{"formula": "SrTiTeO6", "sg": "No. 163", "xc": "r²SCAN", "CBM effective mass [mₑ]": 1.30}
{"formula": "MgZn5O6", "sg": "No. 21", "case": "-0.8% equibiaxial strain in (010)", "xc": "PBEsol", "remark": "doubtful: the pseudopotential, basis or grid may have caused an error", "CBM effective mass [mₑ]": 0.18}
{"formula": "Y3TaS7", "sg": "Cmcm", "xc": "HSE06", "remark": "doubtful", "CBM effective mass [mₑ]": 0.45}
{"formula": "Rb3V(PO4)2", "sg": "No. 164", "xc": "r2SCAN+U", "CBM effective mass [mₑ]": 5.10}
{"formula": "C12H20CoN10O6", "sg": "No. 2", "xc": "r2SCAN+rVV10", "CBM effective mass [mₑ]": 17.00}
{"formula": "Rb2Pm2US6", "sg": "No. 12", "xc": "r2SCAN+rVV10", "CBM effective mass [mₑ]": 23.00}
{"formula": "BeP2", "sg": "No. 92", "xc": "r²SCAN", "CBM effective mass [mₑ]": 0.93}
{"formula": "Cs2H2Te", "sg": "C2/c", "case": "+1% biaxial strain in the (010) plane", "xc": "LDA", "CBM effective mass [mₑ]": 0.60}
{"formula": "GaAl2As3", "sg": "No. 20", "xc": "SCAN", "remark": "doubtful", "CBM effective mass [mₑ]": 0.34}
{"formula": "SmGdV2O8", "sg": "I-4m2", "xc": "r²SCAN", "CBM effective mass [mₑ]": 1.20}
{"formula": "Mo4O4(PO4)5", "sg": "Cc", "xc": "r2SCAN+U", "CBM effective mass [mₑ]": 22.00}
{"formula": "LiNbRhTl", "sg": "No. 216", "xc": "r²SCAN", "CBM effective mass [mₑ]": 0.36}
{"formula": "MgMnInO4", "sg": "No. 91", "xc": "r2SCAN+U", "CBM effective mass [mₑ]": 3.60}
{"formula": "CuAu3Te2", "sg": "No. 166", "xc": "r2SCAN+rVV10", "CBM effective mass [mₑ]": 0.22}
{"formula": "RbKO2", "sg": "No. 12", "case": "superlattice with 2/2 periodicity", "xc": "r²SCAN", "CBM effective mass [mₑ]": 1.10}
{"formula": "RbPuNbO6", "sg": "No. 5", "xc": "r²SCAN", "CBM effective mass [mₑ]": 41.00}
{"formula": "BeZn3S2Se2", "sg": "No. 160", "xc": "PBEsol", "CBM effective mass [mₑ]": 0.16}
{"formula": "Cs2NiBrCl5", "sg": "I4mm", "case": "+2.4% biaxial strain in the (001) plane", "xc": "r²SCAN", "remark": "doubtful", "CBM effective mass [mₑ]": 1.10}
{"formula": "Ca3Ga4O9", "sg": "No. 35", "xc": "r²SCAN", "CBM effective mass [mₑ]": 0.39}
{"formula": "CsKCd2Cl4Br2", "sg": "I4/mmm", "xc": "HSE06", "CBM effective mass [mₑ]": 0.24}
{"formula": "AcLuSe3", "sg": "No. 63", "xc": "r²SCAN", "CBM effective mass [mₑ]": 0.48}
{"formula": "RbLiHgTe2", "sg": "No. 119", "xc": "LDA", "CBM effective mass [mₑ]": 0.08}
{"formula": "CsCaH2F", "sg": "No. 123", "xc": "r2SCAN+D3(BJ)-ATM", "CBM effective mass [mₑ]": 0.46}
{"formula": "NaLi2Tl3Br6", "sg": "C2/m", "xc": "r2SCAN+rVV10", "CBM effective mass [mₑ]": 0.51}